According to vdW-DF-cx, hafnium tungsten aluminum carbide (Hf₃W₃Al₂C₄) [P3m1] has a unit-cell volume (Z = 1) of 160.8 Å³. At the DFT-PBEsol level, potassium titanium nitride (KTi₂N₃) [P-3m1] shows a unit cell volume (Z = 1) of 68.88 Å³. According to PET-MAD-S 1.6+D3(BJ) (machine-learned potential), C₆HBr₂N₃O₆ [C2] has a cell volume V of 503.7 Å³ and a number of formula units Z of 2. According to PET-OMat-S (machine-learned potential), the Ta-Ru-Zn compound Ta₃Ru₄Zn [R-3m] has a unit cell volume (hexagonal axes, Z = 3) of 369.7 Å³ and a volume per atom of 15.41 Å³. At the DFT-PBEsol level, titanium molybdenum zirconium nitride (Ti₂MoZr₆N₃) [C2/m] shows a unit cell volume of 393.1 Å³, a number of atoms in the cell of 24 and a volume per atom of 16.38 Å³. According to DFT-HSE06, cadmium mercury zinc telluride (Cd₄HgZnTe₆) [P3m1] has a unit cell volume of 411.7 Å³, a number of atoms in the cell of 12 and a volume per atom of 34.31 Å³. At the PET-MAD-S 1.6+D3(BJ) (machine-learned potential) level, ε-TeI₄ shows a unit cell volume of 3352 Å³, a number of atoms in the cell of 80 and a volume per atom of 41.91 Å³. At the PET-OMAD-S (machine-learned potential) level, barium tantalum telluride (BaTaTe₃) [P6₃/mmc] shows a unit cell volume (10 atoms) of 306.4 Å³. According to PET-MAD-S 1.6 (machine-learned potential), pyrite-type PtBi₂ [Pa-3] has a conventional cell volume (Z = 4) of 309.9 Å³. According to EAM (force field), L12 Pd₃Fe [Pm-3m] has a volume of the unit cell of 56.13 Å³ and a number of formula units Z of 1. According to SevenNet-l3i5 (machine-learned potential), the Mn-Pt-Zn compound Mn₂PtZn [P4/mmm] has a unit cell volume (Z = 1) of 57.74 Å³ and a volume per atom of 14.43 Å³. At the DFT-r2SCAN level, the Ho-Os-Cu compound Ho₄OsCu₃ [Cm] shows a unit-cell volume of 334.1 Å³ and a number of atoms in the cell of 16. At the DFT-r2SCAN level, copper iron oxide (CuFe₂O₄) [Cm] shows a unit cell volume of 584.6 Å³ and a number of atoms in the cell of 56. According to DFT-r2SCAN, the Pt-Cu compound PtCu₃ [Pm-3m] has a cell volume (4 atoms) of 50.00 Å³ and a volume per atom of 12.50 Å³. At the DFT-r2SCAN level, LaCu2P2 [P-3m1] shows a cell volume V of 92.10 Å³ and a number of formula units Z of 1. At the r²SCAN+rVV10 level, RuNO₂F₆ [Cmmm] shows a volume of the conventional unit cell of 249.0 Å³, a number of formula units Z of 2 and a volume per atom of 12.45 Å³. At the DFT-PBEsol level, A-type Lu2O3 [P-3m1] shows a unit-cell volume (Z = 1) of 62.50 Å³. At the r²SCAN+rVV10 level, antiperovskite Na₃OCl shows a unit cell volume of 87.80 Å³, a number of atoms in the cell of 5 and a volume per atom of 17.56 Å³. At the DFT (LDA) level, Sr₆SnPbNF [F-43m] shows a cell volume V (40 atoms) of 1066 Å³. According to DFT (LDA), PbGe₂Se₂Te [P3m1] has a unit cell volume (6 atoms) of 147.0 Å³. According to DFT-PBEsol, HfZr₅Si₂O₁₆ [I-4m2] has a volume of the unit cell of 501.2 Å³, a number of formula units Z of 2 and a volume per atom of 10.44 Å³. At the DFT-PBE level, LaPt3 [Pm-3m] shows a unit cell volume (4 atoms) of 76.00 Å³. At the TM level, magnesium cadmium zinc telluride (Mg₂CdZnTe₄) [P-4m2] shows a unit-cell volume of 257.3 Å³ and a number of atoms in the cell of 8. According to r²SCAN+U, calcium yttrium molybdenum oxide (Ca₂YMoO₆) [P2₁/c] has a unit cell volume (Z = 2) of 258.8 Å³. According to DFT-HSE06, Si₅₃C [F-43m] has a volume of the unit cell of 4255 Å³, a number of atoms in the cell of 216 and a volume per atom of 19.70 Å³. According to SevenNet-0 (machine-learned potential), B2 MnZn has a volume of the unit cell of 27.27 Å³ and a number of atoms in the cell of 2. According to optB88-vdW, the Nb-In compound Nb₃In [P4/mmm] has a volume of the conventional unit cell (Z = 1) of 76.32 Å³. At the r²SCAN+rVV10 level, cesium nickel telluride (Cs₂NiTe₂) [C2] shows a unit cell volume of 796.4 Å³, a number of formula units Z of 4 and a volume per atom of 39.82 Å³. According to r²SCAN+rVV10, rubidium antimonide (Rb₃Sb₇) [R3] has a cell volume (hexagonal axes, Z = 3) of 1437 Å³. At the PET-OMat-S (machine-learned potential) level, nickel gold tin antimonide (NiAuSn₈Sb₁₀) [Cmmm] shows a volume of the conventional unit cell of 1117 Å³ and a number of formula units Z of 2. According to DFT-r2SCAN, CdSnAsP [C2] has a conventional cell volume of 429.7 Å³, a number of formula units Z of 4 and a volume per atom of 26.86 Å³. According to DFT-HSE06, yttrium scandium gallium nitride (Y₂ScGaN₄) [Pmmm] has a unit-cell volume of 101.5 Å³, a number of atoms in the cell of 8 and a volume per atom of 12.69 Å³.